Within r2SCAN, the (10-10) surface of PdBaNaH3 [P6_3/mmc] (BaPdH termination above 2 H, from the bulk band edges) is found to have a surface ionization potential (IP) of 3.16 eV.
Within r2SCAN, the (110) surface of AlGaN2 [Pmc2_1] (AlGaN2 termination above AlGaN2, from the bulk band edges) is found to have a surface ionization potential (IP) of 6.14 eV.
The (20-1) surface of Mn2Ba2As2O [C2/m] (As termination above Mn, from the bulk band edges) was studied in HSE06, where its surface ionization potential (IP) equals 4.71 eV.
Within r2SCAN, the (401) surface of Mg4CuO5 [C2/m] (O termination above CuMg4O3, from the bulk band edges) is found to have a surface ionization potential (IP) of 4.44 eV.
The (100) surface of HgCdTe2 [Pbam] was studied in r2SCAN, where its surface ionization potential (IP) equals 5.34 eV.
Within r²SCAN+U, the (010) surface of NbMoO4 [Cmmm] (ending in O over NbMoO2, from the bulk band edges) is found to have a surface ionization potential (IP) of 5.44 eV.
The (100) surface of tetragonal AgCsCl2 (t_film = 5.0 Å) was studied in WC, where its surface ionization potential (IP) equals 5.71 eV.
The (10-14) surface of MnZrB2O6 [R-3] (O termination above O and MnZrB2O2, from the bulk band edges) was studied in HSE06, where its surface ionization potential (IP) equals 7.27 eV.
The (001) surface of Al2GeS [I-42d] (half a layer of Al termination above GeS, from the bulk band edges) was studied in r2SCAN, where its surface ionization potential (IP) equals 5.85 eV.
The (111) surface of BaAuSeF [Cmme] (ending in half a plane of Au over Se, from the bulk band edges) was studied in HSE06, where its surface ionization potential (IP) equals 5.47 eV.
The (331) surface of BiAuCaSr [F-43m] (half a layer of Au termination above Ca, from the bulk band edges) was studied in r²SCAN+rVV10, where its surface ionization potential (IP) equals 3.36 eV.
The (101) surface of Th2S3-type Ti2O3 [Pnma] (ending in O over O and Ti, from the bulk band edges) was studied in r²SCAN+U, where its surface ionization potential (IP) equals 4.42 eV.